Calculated properties

[r2SCAN] MgNiPt2 (Cmmm): plasma frequency = 5.93 eV, rms Fermi velocity = 5.70 ×10⁵ m/s, resistivity times mean free path = 8.90 ×10⁻¹⁶ Ω m², lowest plasma frequency = 5.51 eV, highest plasma frequency = 6.45 eV, resistivity times mean free path along best axis = 7.33 ×10⁻¹⁶ Ω m²
[r2SCAN] lanthanum copper manganese selenide La2CuMnSe5 (Cmc21, #36): plasma frequency = 1.20 eV, rms Fermi velocity = 1.61 ×10⁵ m/s, resistivity times mean free path = 59.0 ×10⁻¹⁶ Ω m², lowest plasma frequency = 0.77 eV, highest plasma frequency = 1.48 eV, resistivity times mean free path along best axis = 41.8 ×10⁻¹⁶ Ω m²
[r2SCAN] La-Pd-Cu compound LaPd6Cu6 (Immm, #71): plasma frequency = 3.94 eV, rms Fermi velocity = 5.64 ×10⁵ m/s, resistivity times mean free path = 19.0 ×10⁻¹⁶ Ω m², lowest plasma frequency = 3.57 eV, highest plasma frequency = 4.37 eV, resistivity times mean free path along best axis = 15.3 ×10⁻¹⁶ Ω m²
[r2SCAN] IrPt4 (R-3m): plasma frequency = 6.89 eV, rms Fermi velocity = 4.11 ×10⁵ m/s, resistivity times mean free path = 4.96 ×10⁻¹⁶ Ω m², lowest plasma frequency = 5.66 eV, highest plasma frequency = 7.43 eV, resistivity times mean free path along best axis = 4.37 ×10⁻¹⁶ Ω m²
[r2SCAN] Sc-Ni-Sn compound Sc3Ni2Sn4 (C2/m, #12): plasma frequency = 2.88 eV, rms Fermi velocity = 3.53 ×10⁵ m/s, resistivity times mean free path = 22.7 ×10⁻¹⁶ Ω m², lowest plasma frequency = 1.83 eV, highest plasma frequency = 3.50 eV, resistivity times mean free path along best axis = 15.9 ×10⁻¹⁶ Ω m²
[r2SCAN] Co-Ir compound CoIr3 (P63/mmc, #194): plasma frequency = 5.58 eV, rms Fermi velocity = 4.42 ×10⁵ m/s, resistivity times mean free path = 7.48 ×10⁻¹⁶ Ω m², lowest plasma frequency = 5.54 eV, highest plasma frequency = 5.68 eV, resistivity times mean free path along best axis = 6.59 ×10⁻¹⁶ Ω m²
[r2SCAN] gadolinium cobalt boride GdCo12B6 (R-3m, #166): plasma frequency = 2.75 eV, rms Fermi velocity = 2.20 ×10⁵ m/s, resistivity times mean free path = 16.9 ×10⁻¹⁶ Ω m², lowest plasma frequency = 2.49 eV, highest plasma frequency = 2.87 eV, resistivity times mean free path along best axis = 16.8 ×10⁻¹⁶ Ω m²
[r2SCAN] Nb-V-W compound NbVW (P4/nmm, #129): plasma frequency = 6.27 eV, rms Fermi velocity = 4.64 ×10⁵ m/s, resistivity times mean free path = 6.41 ×10⁻¹⁶ Ω m², lowest plasma frequency = 4.44 eV, highest plasma frequency = 7.01 eV, resistivity times mean free path along best axis = 5.17 ×10⁻¹⁶ Ω m²
[r2SCAN] Ta-Ni-Ru-Ir compound TaNiRuIr (Pmmm, #47): plasma frequency = 5.23 eV, rms Fermi velocity = 5.20 ×10⁵ m/s, resistivity times mean free path = 10.2 ×10⁻¹⁶ Ω m², lowest plasma frequency = 4.39 eV, highest plasma frequency = 5.94 eV, resistivity times mean free path along best axis = 8.00 ×10⁻¹⁶ Ω m²
[r2SCAN] Zr-Ti-Pt compound Zr2TiPt9 (P4/mmm, #123): plasma frequency = 1.96 eV, rms Fermi velocity = 3.77 ×10⁵ m/s, resistivity times mean free path = 61.1 ×10⁻¹⁶ Ω m², lowest plasma frequency = 1.61 eV, highest plasma frequency = 2.11 eV, resistivity times mean free path along best axis = 57.8 ×10⁻¹⁶ Ω m²
[r2SCAN] yttrium nickel germanide YNi6Ge4 (P-6m2, #187): plasma frequency = 3.05 eV, rms Fermi velocity = 2.83 ×10⁵ m/s, resistivity times mean free path = 17.9 ×10⁻¹⁶ Ω m², lowest plasma frequency = 2.83 eV, highest plasma frequency = 3.44 eV, resistivity times mean free path along best axis = 13.4 ×10⁻¹⁶ Ω m²
[r2SCAN+rVV10] zinc platinum oxide ZnPt3O8 (R-3m, #166): plasma frequency = 1.82 eV, rms Fermi velocity = 2.33 ×10⁵ m/s, resistivity times mean free path = 37.1 ×10⁻¹⁶ Ω m², lowest plasma frequency = 0.98 eV, highest plasma frequency = 2.12 eV, resistivity times mean free path along best axis = 28.3 ×10⁻¹⁶ Ω m²
[r2SCAN] Zr-Nb-Co compound ZrNb3Co8 (P3m1, #156): plasma frequency = 2.43 eV, rms Fermi velocity = 1.95 ×10⁵ m/s, resistivity times mean free path = 17.9 ×10⁻¹⁶ Ω m², lowest plasma frequency = 2.11 eV, highest plasma frequency = 2.57 eV, resistivity times mean free path along best axis = 16.5 ×10⁻¹⁶ Ω m²
[r2SCAN+rVV10] zinc tin arsenide ZnSn2As3 (Cc, #9): plasma frequency = 2.78 eV, rms Fermi velocity = 4.83 ×10⁵ m/s, resistivity times mean free path = 32.2 ×10⁻¹⁶ Ω m², lowest plasma frequency = 2.34 eV, highest plasma frequency = 3.43 eV, resistivity times mean free path along best axis = 22.1 ×10⁻¹⁶ Ω m²
[r2SCAN] Ti-V-Bi compound Ti6VBi2 (P-62m, #189): plasma frequency = 1.39 eV, rms Fermi velocity = 1.27 ×10⁵ m/s, resistivity times mean free path = 34.6 ×10⁻¹⁶ Ω m², lowest plasma frequency = 1.33 eV, highest plasma frequency = 1.50 eV, resistivity times mean free path along best axis = 28.6 ×10⁻¹⁶ Ω m²
[r2SCAN] nickel palladium arsenide NiPd5As (P4/mmm, #123): plasma frequency = 3.45 eV, rms Fermi velocity = 4.51 ×10⁵ m/s, resistivity times mean free path = 20.2 ×10⁻¹⁶ Ω m², lowest plasma frequency = 3.33 eV, highest plasma frequency = 3.51 eV, resistivity times mean free path along best axis = 19.9 ×10⁻¹⁶ Ω m²
[r2SCAN+rVV10] barium lanthanum aluminum phosphide Ba2LaAl2P4 (C2/m, #12): plasma frequency = 2.35 eV, rms Fermi velocity = 3.68 ×10⁵ m/s, resistivity times mean free path = 39.7 ×10⁻¹⁶ Ω m², lowest plasma frequency = 1.34 eV, highest plasma frequency = 3.44 eV, resistivity times mean free path along best axis = 20.8 ×10⁻¹⁶ Ω m²
[r2SCAN] Y-Mg-Fe compound Y3MgFe8 (R3m, #160): plasma frequency = 2.89 eV, rms Fermi velocity = 2.86 ×10⁵ m/s, resistivity times mean free path = 22.6 ×10⁻¹⁶ Ω m², lowest plasma frequency = 2.85 eV, highest plasma frequency = 2.96 eV, resistivity times mean free path along best axis = 18.5 ×10⁻¹⁶ Ω m²
[r2SCAN] AsLa2Pd4Sb3 (P-4m2, #115): plasma frequency = 3.74 eV, rms Fermi velocity = 6.19 ×10⁵ m/s, resistivity times mean free path = 22.8 ×10⁻¹⁶ Ω m², lowest plasma frequency = 2.57 eV, highest plasma frequency = 4.21 eV, resistivity times mean free path along best axis = 18.0 ×10⁻¹⁶ Ω m²
[r2SCAN] Sr-In-Sn compound Sr2In7Sn (P-4m2, #115): plasma frequency = 4.67 eV, rms Fermi velocity = 9.47 ×10⁵ m/s, resistivity times mean free path = 23.1 ×10⁻¹⁶ Ω m², lowest plasma frequency = 1.83 eV, highest plasma frequency = 5.57 eV, resistivity times mean free path along best axis = 16.6 ×10⁻¹⁶ Ω m²
[r2SCAN] LaTi2Fe9 (R-3m): plasma frequency = 2.81 eV, rms Fermi velocity = 2.73 ×10⁵ m/s, resistivity times mean free path = 20.8 ×10⁻¹⁶ Ω m², lowest plasma frequency = 2.54 eV, highest plasma frequency = 2.94 eV, resistivity times mean free path along best axis = 18.5 ×10⁻¹⁶ Ω m²
[r2SCAN] silver gallium tin sulfide Ag2GaSnS4 (I-4, #82): plasma frequency = 0.95 eV, rms Fermi velocity = 1.78 ×10⁵ m/s, resistivity times mean free path = 127 ×10⁻¹⁶ Ω m², lowest plasma frequency = 0.89 eV, highest plasma frequency = 0.97 eV, resistivity times mean free path along best axis = 122 ×10⁻¹⁶ Ω m²
[r2SCAN] Bi3C3Nb2Zr4 (C2/c, #15): plasma frequency = 3.61 eV, rms Fermi velocity = 4.24 ×10⁵ m/s, resistivity times mean free path = 17.6 ×10⁻¹⁶ Ω m², lowest plasma frequency = 2.69 eV, highest plasma frequency = 4.11 eV, resistivity times mean free path along best axis = 14.0 ×10⁻¹⁶ Ω m²
[r2SCAN] calcium iridium germanide Ca2Ir3Ge (R-3m, #166): plasma frequency = 3.77 eV, rms Fermi velocity = 4.06 ×10⁵ m/s, resistivity times mean free path = 15.2 ×10⁻¹⁶ Ω m², lowest plasma frequency = 3.60 eV, highest plasma frequency = 4.08 eV, resistivity times mean free path along best axis = 14.6 ×10⁻¹⁶ Ω m²
[r2SCAN] Ca-Pd-Cu compound Ca3Pd2Cu (Pnma, #62): plasma frequency = 2.56 eV, rms Fermi velocity = 3.40 ×10⁵ m/s, resistivity times mean free path = 27.9 ×10⁻¹⁶ Ω m², lowest plasma frequency = 2.28 eV, highest plasma frequency = 2.70 eV, resistivity times mean free path along best axis = 23.9 ×10⁻¹⁶ Ω m²
[r2SCAN] Sc-Hf-Fe-Rh compound ScHfFeRh (P4mm, #99): plasma frequency = 3.25 eV, rms Fermi velocity = 4.85 ×10⁵ m/s, resistivity times mean free path = 23.9 ×10⁻¹⁶ Ω m², lowest plasma frequency = 2.96 eV, highest plasma frequency = 3.78 eV, resistivity times mean free path along best axis = 18.7 ×10⁻¹⁶ Ω m²
[r2SCAN] YPd6As4 (P-6m2): plasma frequency = 3.10 eV, rms Fermi velocity = 4.05 ×10⁵ m/s, resistivity times mean free path = 23.2 ×10⁻¹⁶ Ω m², lowest plasma frequency = 2.49 eV, highest plasma frequency = 4.06 eV, resistivity times mean free path along best axis = 14.6 ×10⁻¹⁶ Ω m²
[r2SCAN] CuGe3P4 (Pmn21): plasma frequency = 3.58 eV, rms Fermi velocity = 8.71 ×10⁵ m/s, resistivity times mean free path = 34.8 ×10⁻¹⁶ Ω m², lowest plasma frequency = 0.94 eV, highest plasma frequency = 6.05 eV, resistivity times mean free path along best axis = 12.5 ×10⁻¹⁶ Ω m²
[r2SCAN] copper nickel sulfide Cu2NiS3 (Cc, #9): plasma frequency = 2.34 eV, rms Fermi velocity = 2.36 ×10⁵ m/s, resistivity times mean free path = 22.9 ×10⁻¹⁶ Ω m², lowest plasma frequency = 2.28 eV, highest plasma frequency = 2.41 eV, resistivity times mean free path along best axis = 21.4 ×10⁻¹⁶ Ω m²
[r2SCAN] La5Si3P (P63/mcm): plasma frequency = 0.48 eV, rms Fermi velocity = 2.47 ×10⁵ m/s, resistivity times mean free path = 565 ×10⁻¹⁶ Ω m², lowest plasma frequency = 0.38 eV, highest plasma frequency = 0.63 eV, resistivity times mean free path along best axis = 359 ×10⁻¹⁶ Ω m²
[r2SCAN] Ca-Sc-Pd-Pt compound CaScPdPt (F-43m, #216): plasma frequency = 5.91 eV, rms Fermi velocity = 7.07 ×10⁵ m/s, resistivity times mean free path = 10.3 ×10⁻¹⁶ Ω m²
[r2SCAN] Y2Ni3Zn (P63/mmc): plasma frequency = 3.54 eV, rms Fermi velocity = 3.77 ×10⁵ m/s, resistivity times mean free path = 15.7 ×10⁻¹⁶ Ω m², lowest plasma frequency = 2.89 eV, highest plasma frequency = 4.56 eV, resistivity times mean free path along best axis = 10.2 ×10⁻¹⁶ Ω m²